Calculated properties

r²SCAN+rVV10 predicts that Ag1 In1 Se1 Te1(10-11) surface in R3m, no. 160 (terminated by a half-occupied layer of Te over Ag) has an electron work function of 5.48 eV. HISS predicts that a chlorine-on-tellurium substitution (Cl<sub>Te</sub>) (next to 2 Mn and 1 Ti) in a sheet of Mn1 Te6 Ti2 (substitution level 1/18) (remark: doubtful) has an electron work function of 5.37 eV. PBEsol gives inverse perovskite Ti<sub>3</sub>InN(310) surface an electron work function of 3.60 eV. r2SCAN gives B4 Fe4 Na1(110) surface in P4<sub>2</sub>/n, no. 86 an electron work function of 3.18 eV. HSEsol predicts that Ag1 Al7(11-20) surface in R-3m, no. 166 (5.7 Å thick film) has an electron work function of 4.28 eV. r2SCAN predicts that V-phase Nb<sub>4</sub>Ni<sub>4</sub>Si<sub>7</sub>(100) surface (spin polarisation off) has an electron work function of 4.89 eV. r2SCAN gives Au2 Mg3 Sn1(100) surface in P4/mmm, no. 123 (terminated by Sn (out of Au<sub>2</sub>Sn) over 3 Mg) an electron work function of 3.81 eV. PBEsol gives B4 Nb2 Ti1(112) surface in Immm, no. 71 an electron work function of 4.32 eV.